Crystal; Method; Remark; Result
junction between AlN and InAlN (In content 18.75%), (0001) orientation, at the in-plane lattice constant of GaN; HSE06+SOC; -; "conduction band lineup (In0.1875Al0.8125N measured from AlN) -1.09 eV; calculated bandgap of AlN 5.08 eV; calculated bandgap of In0.1875Al0.8125N 3.67 eV"
junction between In0.125Al0.5Ga0.375As0.25Sb0.75 and In0.375Al0.5Ga0.125As0.5Sb0.5, (001) orientation, at the in-plane lattice constant of InAs; HSE06+SOC; -; "conduction band lineup (In0.375Al0.5Ga0.125As0.5Sb0.5 measured from In0.125Al0.5Ga0.375As0.25Sb0.75) -0.222 eV; valence band lineup (In0.125Al0.5Ga0.375As0.25Sb0.75 measured from In0.375Al0.5Ga0.125As0.5Sb0.5) 0.168 eV; calculated bandgap of In0.125Al0.5Ga0.375As0.25Sb0.75 1.135 eV; calculated bandgap of In0.375Al0.5Ga0.125As0.5Sb0.5 1.081 eV"
GaAs0.6875Sb0.3125/AlAs0.75Sb0.25 on AlAs0.75Sb0.25(001); HSE06+SOC; -; "conduction band lineup (AlAs0.75Sb0.25 measured from GaAs0.6875Sb0.3125) 0.249 eV; valence band lineup (GaAs0.6875Sb0.3125 measured from AlAs0.75Sb0.25) 0.549 eV; calculated bandgap of GaAs0.6875Sb0.3125 0.821 eV; calculated bandgap of AlAs0.75Sb0.25 1.620 eV"
junction between AlAsP (P content 12.5%) and GaAs, (001) orientation, at the in-plane lattice constant of Al0.375Ga0.625As; HSE06+SOC; -; "conduction band lineup (GaAs measured from AlAs0.875P0.125) -0.037 eV; valence band lineup (AlAs0.875P0.125 measured from GaAs) -0.636 eV; calculated bandgap of AlAs0.875P0.125 1.966 eV; calculated bandgap of GaAs 1.293 eV"
junction between AlGaN (Al content 25%) and AlGaN (Al content 68.75%), (0001) orientation, at the in-plane lattice constant of AlN; HSE06+SOC; -; "conduction band lineup (Al0.6875Ga0.3125N measured from Al0.25Ga0.75N) 0.570 eV; calculated bandgap of Al0.25Ga0.75N 3.86 eV; calculated bandgap of Al0.6875Ga0.3125N 4.80 eV"
junction between LaAl0.25Lu0.75O3 and Ba0.5Pb0.5HfO3, (001) orientation, at the in-plane lattice constant of LaInO3; a dielectric-dependent hybrid+SOC; this method failed a lab check: barrier for electrons; conduction band lineup (Ba0.5Pb0.5HfO3 measured from LaAl0.25Lu0.75O3) -1.809 eV
junction between SiGe (Ge content 93.75%) and SiGe (Ge content 50%), (001) orientation, at the in-plane lattice constant of Si0.5Ge0.5; HSE06+SOC; -; "conduction band lineup (Si0.5Ge0.5 measured from Si0.0625Ge0.9375) -0.233 eV; valence band lineup (Si0.0625Ge0.9375 measured from Si0.5Ge0.5) 0.460 eV; calculated bandgap of Si0.0625Ge0.9375 0.741 eV; calculated bandgap of Si0.5Ge0.5 0.968 eV"
junction between β-Al1.25In0.25Ga0.5O3 and β-AlIn0.25Ga0.75O3, (001) orientation, at the in-plane lattice constant of β-Al0.75Ga1.25O3; a dielectric-dependent hybrid+SOC; -; "conduction band lineup (β-AlIn0.25Ga0.75O3 measured from β-Al1.25In0.25Ga0.5O3) -0.145 eV; calculated bandgap of β-Al1.25In0.25Ga0.5O3 6.04 eV; calculated bandgap of β-AlIn0.25Ga0.75O3 5.82 eV"
Si0.09375Ge0.90625/Si on Si0.25Ge0.75(110); HSE06+SOC; -; "conduction band lineup (Si measured from Si0.09375Ge0.90625) -0.460 eV; valence band lineup (Si0.09375Ge0.90625 measured from Si) 0.598 eV; calculated bandgap of Si0.09375Ge0.90625 0.771 eV; calculated bandgap of Si 0.909 eV"